DFT results

* CaMnO₃ in R3̄, T/K = 600: r²SCAN+U lattice thermal conductivity κL 4.8 W/(m K), isotopically pure κph 4.8 W/(m K), lattice thermal conductivity κL for 100 nm grains 3.8 W/(m K), lattice heat diffusivity 1.4 mm²/s, isochoric heat capacity per unit volume 3.32 MJ/(m³ K), heat-capacity-weighted anharmonic linewidth-to-frequency ratio in percent 3.8
* monoclinic Cu₂GeS₃ in Cc, T/K = 300: r2SCAN lattice thermal conductivity κL 6.0 W/(m K), isotopically pure κph 6.1 W/(m K), lattice thermal conductivity κL for 100 nm grains 2.7 W/(m K), lattice heat diffusivity 2.9 mm²/s, isochoric heat capacity per unit volume 2.05 MJ/(m³ K), heat-capacity-weighted anharmonic linewidth-to-frequency ratio in percent 3.5; vs experimental value: thermal conductivity 1.2 W/(m K) (polycrystal, 298 K)
* PbGa2O4 in Ama2, at 300 K: r2SCAN lattice thermal conductivity κL 1.2 W/(m K), isotopically pure κph 1.2 W/(m K), lattice thermal conductivity κL for 100 nm grains 1.1 W/(m K), lattice heat diffusivity 0.58 mm²/s, isochoric heat capacity per unit volume 2.13 MJ/(m³ K), heat-capacity-weighted anharmonic linewidth-to-frequency ratio in percent 4.9
* NiTa2O6 in P321, at 600 K: r²SCAN+U a-axis phonon thermal conductivity κph 3.4 W/(m K), lattice thermal conductivity κl in the b direction 3.4 W/(m K), κL along c 4.7 W/(m K)
* Cu₂Mg₇O₉ in P1̄, T/K = 600: r2SCAN a-axis phonon thermal conductivity κph 6.6 W/(m K), lattice thermal conductivity κl in the b direction 5.4 W/(m K), κL along c 5.8 W/(m K)
* BaAlSiH in P3m1, T/K = 300: r2SCAN lattice thermal conductivity κL 11 W/(m K), isotopically pure κph 11 W/(m K), lattice thermal conductivity κL for 100 nm grains 5.8 W/(m K), lattice heat diffusivity 7.9 mm²/s, isochoric heat capacity per unit volume 1.43 MJ/(m³ K), heat-capacity-weighted anharmonic linewidth-to-frequency ratio in percent 1.1
* La₆Al₂GeS₁₄ in P3, T/K = 300: r2SCAN a-axis phonon thermal conductivity κph 1.5 W/(m K), lattice thermal conductivity κl in the b direction 1.5 W/(m K), κL along c 1.6 W/(m K)
* K₃Ca₂UTe₆ in C2/m, T/K = 300: r²SCAN+rVV10 lattice thermal conductivity κL 1.9 W/(m K), isotopically pure κph 1.9 W/(m K), lattice thermal conductivity κL for 100 nm grains 1.4 W/(m K), lattice heat diffusivity 1.7 mm²/s, isochoric heat capacity per unit volume 1.13 MJ/(m³ K), heat-capacity-weighted anharmonic linewidth-to-frequency ratio in percent 1.7
* Y₂CuB₄O₁₀ in P2₁/c, T/K = 300: r2SCAN lattice thermal conductivity κL 8.3 W/(m K), isotopically pure κph 8.3 W/(m K), lattice thermal conductivity κL for 100 nm grains 5.2 W/(m K), lattice heat diffusivity 3.1 mm²/s, isochoric heat capacity per unit volume 2.70 MJ/(m³ K), heat-capacity-weighted anharmonic linewidth-to-frequency ratio in percent 1.2
* chalcopyrite BeSnAs₂, T/K = 600: r2SCAN a-axis phonon thermal conductivity κph 12 W/(m K), lattice thermal conductivity κl in the b direction 12 W/(m K), κL along c 11 W/(m K)
* ordered AlSb₀.₁₂₅As₀.₈₇₅ in F4̄3m, T/K = 300: r2SCAN lattice thermal conductivity κL 57 W/(m K), isotopically pure κph 58 W/(m K), lattice thermal conductivity κL for 100 nm grains 16 W/(m K), lattice heat diffusivity 37 mm²/s, isochoric heat capacity per unit volume 1.55 MJ/(m³ K), heat-capacity-weighted anharmonic linewidth-to-frequency ratio in percent 0.29
* Rb₃BAs₂ in C2/c, T/K = 300: r²SCAN+rVV10 lattice thermal conductivity κL 0.61 W/(m K), isotopically pure κph 0.61 W/(m K), lattice thermal conductivity κL for 100 nm grains 0.53 W/(m K), lattice heat diffusivity 0.55 mm²/s, isochoric heat capacity per unit volume 1.12 MJ/(m³ K), heat-capacity-weighted anharmonic linewidth-to-frequency ratio in percent 4.3
* LaRhO₃ in Pnma, T/K = 300: r2SCAN lattice thermal conductivity κL 6.2 W/(m K), isotopically pure κph 6.2 W/(m K), lattice thermal conductivity κL for 100 nm grains 4.3 W/(m K), lattice heat diffusivity 2.3 mm²/s, isochoric heat capacity per unit volume 2.66 MJ/(m³ K), heat-capacity-weighted anharmonic linewidth-to-frequency ratio in percent 2.1; vs experimental value: thermal conductivity 1.5 W/(m K) (GdFeO3 type, polycrystal, 300 K)
* calcium-ferrite-type CaGa2O4 in Pnma, at 300 K: r2SCAN lattice thermal conductivity κL 7.8 W/(m K), isotopically pure κph 7.9 W/(m K), lattice thermal conductivity κL for 100 nm grains 5.9 W/(m K), lattice heat diffusivity 2.5 mm²/s, isochoric heat capacity per unit volume 3.11 MJ/(m³ K), heat-capacity-weighted anharmonic linewidth-to-frequency ratio in percent 2.2
* Ba₃Sr₂CaO₆ in C2/m, T/K = 300: r2SCAN lattice thermal conductivity κL 2.2 W/(m K), isotopically pure κph 2.2 W/(m K), lattice thermal conductivity κL for 100 nm grains 1.8 W/(m K), lattice heat diffusivity 1.1 mm²/s, isochoric heat capacity per unit volume 2.05 MJ/(m³ K), heat-capacity-weighted anharmonic linewidth-to-frequency ratio in percent 7.2
* MgFe(CO₃)₂ in P1̄, T/K = 300: r²SCAN+U lattice thermal conductivity κL 9.6 W/(m K), isotopically pure κph 9.7 W/(m K), lattice thermal conductivity κL for 100 nm grains 7.6 W/(m K), lattice heat diffusivity 3.6 mm²/s, isochoric heat capacity per unit volume 2.66 MJ/(m³ K), heat-capacity-weighted anharmonic linewidth-to-frequency ratio in percent 1.3
* Ba₃Sn₂S₇ in P2₁/c, T/K = 300: r²SCAN+rVV10 lattice thermal conductivity κL 0.49 W/(m K), isotopically pure κph 0.49 W/(m K), lattice thermal conductivity κL for 100 nm grains 0.44 W/(m K), lattice heat diffusivity 0.37 mm²/s, isochoric heat capacity per unit volume 1.34 MJ/(m³ K), heat-capacity-weighted anharmonic linewidth-to-frequency ratio in percent 4.5
* Ba2TaMoN5 in Cmc21, at 300 K: r2SCAN lattice thermal conductivity κL 3.1 W/(m K), isotopically pure κph 3.1 W/(m K), lattice thermal conductivity κL for 100 nm grains 2.4 W/(m K), lattice heat diffusivity 1.6 mm²/s, isochoric heat capacity per unit volume 1.93 MJ/(m³ K), heat-capacity-weighted anharmonic linewidth-to-frequency ratio in percent 2.5
* Ba₃SrBiO₆ in R3̄, T/K = 300: r2SCAN lattice thermal conductivity κL 1.3 W/(m K), isotopically pure κph 1.3 W/(m K), lattice thermal conductivity κL for 100 nm grains 1.1 W/(m K), lattice heat diffusivity 0.63 mm²/s, isochoric heat capacity per unit volume 2.01 MJ/(m³ K), heat-capacity-weighted anharmonic linewidth-to-frequency ratio in percent 6.1
* Cu₂MnCr₃Se₈ in R3̄m, T/K = 300: r2SCAN (remark: metallic, and in good metals electrons carry most of the heat; the lattice part leaves out scattering by electrons, so may be too high) lattice thermal conductivity κL 10 W/(m K), isotopically pure κph 11 W/(m K), lattice thermal conductivity κL for 100 nm grains 5.1 W/(m K), lattice heat diffusivity 5.3 mm²/s, isochoric heat capacity per unit volume 1.95 MJ/(m³ K), heat-capacity-weighted anharmonic linewidth-to-frequency ratio in percent 0.68
* K₂SiP₂ in Ibam, T/K = 300: r²SCAN+rVV10 lattice thermal conductivity κL 2.7 W/(m K), isotopically pure κph 2.7 W/(m K), lattice thermal conductivity κL for 100 nm grains 2.1 W/(m K), lattice heat diffusivity 1.9 mm²/s, isochoric heat capacity per unit volume 1.39 MJ/(m³ K), heat-capacity-weighted anharmonic linewidth-to-frequency ratio in percent 2.2
* GaRhF₆ in R3̄, T/K = 600: r2SCAN a-axis phonon thermal conductivity κph 6.9 W/(m K), lattice thermal conductivity κl in the b direction 6.9 W/(m K), κL along c 9.9 W/(m K)
* La₃AlO₆ in Cmc2₁, T/K = 300: r2SCAN lattice thermal conductivity κL 3.1 W/(m K), isotopically pure κph 3.1 W/(m K), lattice thermal conductivity κL for 100 nm grains 2.2 W/(m K), lattice heat diffusivity 1.5 mm²/s, isochoric heat capacity per unit volume 2.14 MJ/(m³ K), heat-capacity-weighted anharmonic linewidth-to-frequency ratio in percent 2.5
* Rb₂Si₄O₉ in P6₃/m, T/K = 600: r2SCAN a-axis phonon thermal conductivity κph 2.5 W/(m K), lattice thermal conductivity κl in the b direction 2.5 W/(m K), κL along c 4.4 W/(m K)